DFT results

tetragonal Hf1 Mn1 O6 Sr2 [No. 123] / DFT-PBEsol (remark: not the ground state) / conventional cell volume (Z = 1): 124.0 Å³ / volume per atom: 12.40 Å³
cubic Mg1 Te1 [No. 216] / DFT-r2SCAN / conventional cell volume: 269.7 Å³ / number of atoms in the cell: 8
orthorhombic S2 Ta1 [No. 42] / rVV10 / conventional cell volume (Z = 4): 242.6 Å³ / volume per atom: 20.22 Å³
AlB2-type MgB2 [P6/mmm] / DFT-r2SCAN / conventional cell volume: 28.54 Å³ / number of atoms in the cell: 3
monoclinic Ag2 In2 S5 Zn1 [No. 8] / DFT-r2SCAN / conventional cell volume: 469.4 Å³ / number of formula units Z: 2 / volume per atom: 23.47 Å³
Hf2NbCo2 [Immm] / DFT-r2SCAN / conventional cell volume: 164.3 Å³ / number of formula units Z: 2 / volume per atom: 16.43 Å³
rhombohedral C1 Ge1 Nb2 [No. 166] / DFT-PBE / conventional cell volume (hexagonal axes): 176.6 Å³ / number of formula units Z: 3
Al8As7Bi [Pmm2] / GFN1-xTB (tight binding) / conventional cell volume: 375.5 Å³ / number of formula units Z: 1
hexagonal B2 Ta1 W1 [No. 194] / DFT-r2SCAN / conventional cell volume (8 atoms): 98.16 Å³
cubic Mg6 O8 Si1 [No. 225] / r2SCAN+rVV10 / conventional cell volume (Z = 4): 569.4 Å³ / volume per atom: 9.490 Å³
bridgmanite (MgSiO3) [No. 62] / PET-OMat-S (machine-learned potential) / conventional cell volume (20 atoms): 167.9 Å³
orthorhombic C1 Cu1 N1 Se1 [No. 36] / DFT-PBEsol / conventional cell volume (Z = 4): 305.6 Å³ / volume per atom: 19.10 Å³
hexagonal Au5 Sr1 [No. 191] / DFT-PBE / conventional cell volume: 131.3 Å³ / number of atoms in the cell: 6 / volume per atom: 21.88 Å³
rhombohedral I6 In1 Sb1 [No. 146] / PET-MAD-S 1.6+D3(BJ) (machine-learned potential) / conventional cell volume (hexagonal axes, 24 atoms): 955.6 Å³
cubic Ca1 Cu2 In1 [No. 225] / DFT-PBEsol / conventional cell volume (16 atoms): 285.8 Å³
rhombohedral Eu1 S2 Zn1 [No. 166] / DFT-PBE / conventional cell volume (hexagonal axes): 251.1 Å³ / number of formula units Z: 3 / volume per atom: 20.93 Å³
GaAl4BP6 [Cm] / MACE-MPA-0 (machine-learned potential) / conventional cell volume (24 atoms): 464.6 Å³ / volume per atom: 19.36 Å³
TaNbZn6 [Pmm2] / DFT-PBEsol / conventional cell volume: 121.4 Å³ / number of formula units Z: 1
tetragonal Al2 Ga1 In1 P4 [No. 82] / DFT-r2SCAN / conventional cell volume (16 atoms): 346.3 Å³
triclinic Fe1 I4 Ti1 [No. 2] / r2SCAN+U+rVV10 / conventional cell volume (Z = 1): 199.7 Å³
orthorhombic O2 Pb1 Ti1 Zr1 [No. 63] / r2SCAN+rVV10 / conventional cell volume: 312.2 Å³ / number of atoms in the cell: 20
tetragonal Ba2 Hg1 Pt3 Sn4 [No. 115] / DFT-r2SCAN / conventional cell volume: 251.8 Å³ / number of atoms in the cell: 10
orthorhombic Al1 K1 Se1 Te1 [No. 24] / PBEsol+D3(BJ) (remark: doubtful: it relaxed to a cell whose proportions differ from the given one's by over 8%) / conventional cell volume (16 atoms): 473.8 Å³
hexagonal Ni1 O3 Sr1 [No. 186] / DFT-PBEsol / conventional cell volume: 118.7 Å³ / number of formula units Z: 2 / volume per atom: 11.87 Å³